Simulation summary

tetragonal SrAg2Ge2 (I4/mmm)
functional: r2SCAN
Bader volume averaged over Sr sites: 19.1 Å³
Bader volume averaged over Ag sites: 21.4 Å³
Bader volume averaged over Ge sites: 22.7 Å³